Computed values

Crystal  Space group  Theory  Remark  Total spin moment [μB per formula unit]
pyrochlore Os2Ca2O7  -  HSE06  -  0.00
AgScSe2  R-3m  r²SCAN+D4  -  0.00
YLuLi2O4  No. 119  PBE0  -  0.00
ZrHf2ScC2N2  No. 11  r2SCAN  -  0.00
K3Na2Mg3H12  R-3m  r2SCAN  -  0.00
tetragonal double perovskite Sr2CdWO6  I4/m  r²SCANh  -  0.00
Bi2LuLi3  No. 122  r2SCAN  -  0.00
GaMnLaO5  No. 55  r²SCAN+U  -  0.00
Ni2PdCo2Fe5  No. 123  PBE  another spin order may be lower  18.83
CoBiGeO5  No. 14  r²SCAN+U+rVV10  -  0.00
Pt3Pd4Na2S8  No. 71  r²SCAN+rVV10  -  0.00
Pd30Sc2Ca8Ge5  No. 166  r2SCAN  -  0.00